Computed values

We ran r²SCAN+rVV10 on tetragonal Li₂ZnSe₂ (P4₂/nmc) and found that its formation energy from the elements is -1.1 eV/atom. We ran r2SCAN on tetragonal MoFe₂Ni (I4̄m2) and found that its formation energy from the elements is 0.1 eV/atom. We ran HSE06 with spin–orbit coupling on electrons in BaPbO3 (Imma) and found that its absolute Seebeck coefficient S(T = 300 K) at doping level N = 1e+18 cm⁻³ is -351 uV/K, its absolute Seebeck coefficient S(T = 300 K) at doping level N = 1e+19 cm⁻³ is -166 uV/K and its absolute Seebeck coefficient S(T = 300 K) at doping level N = 1e+20 cm⁻³ is -46 uV/K. When tetragonal V₂Pt₃ (I4/mmm) is calculated with LDA, the electronic density of states near the Fermi level (within about 0.2 eV) is 0.677 states/eV per atom. When conduction electrons in monoclinic LaCoC₂ (Cc) is calculated with r²SCAN with spin–orbit coupling (remark: The undoped crystal's own electrons and holes change the coefficient by 10 μV/K or more up to 10²⁰ per cm³ at 300 K, up to 10²¹ at 600 K and up to 10²¹ at 900 K, and the second set's often at heavier doping and lower temperature too. Those values hang on the gap, and on giving electrons and holes the same relaxation time. r2SCAN usually makes a gap too narrow. HSE06 gives these bands a gap of 0.31 eV), the (S²σ/τ)_max at T = 300 K subject to abs(S) ≥ 100 μV/K is 17 ×10¹⁰ W/(m K² s). When a (0 1 0) slab of monoclinic C₁₆H₁₂N₂O₅Pb (C2/c) (top layer 2 O, then 2 H, from the bulk band edges) is calculated with HSE06, the surface electron affinity is 3.2 eV. When monoclinic Th₂OsZn (P2₁/m) is calculated with r2SCAN, the Re εr at 633 nm wavelength is -3.6 and the ε2 at 633 nm is 21. We ran r²SCAN+rVV10 shifted to the HSE06 gap on monoclinic K₃Pm₂TmSe₆ (C2/m) and found that its refractive index extrapolated to infinite wavelength is 2.29, its ε∞ is 5.23, its n(589 nm) is 2.44, its long-wavelength Δn is 0.134, its double refraction for 589 nm light is 0.186 and its Abbe number Vd is 11. We ran GW (G₀W₀@HSE06) on orthorhombic Fe₃O₄ (Imma) and found that its energy separation between the spin-up and spin-down valence band maxima is 1.85 eV, its absolute energy difference between the majority- and minority-spin CBMs is 0.98 eV, its spectral weight of the quasiparticle peak at the VBM is 0.64 and its renormalisation factor Z at the conduction-band minimum is 0.70. When tetragonal Fe₆PtPdNi₂ (P4mm) is calculated with PBEsol (remark: without LO-TO splitting), the ω_max(Γ) is 299 cm-1. We ran r²SCAN+rVV10 on monoclinic Zn₃O₂(CO₃) (C2) (NM calculation) and found that its D_calc is 5.09 g/cm3 and its energy of cohesion is 4.54 eV/atom. When monoclinic ordered CaS₀.₈Se₀.₂ (C2/m) is calculated with PBEsol (remark: doubtful), the CBM effective mass is 0.39 m₀.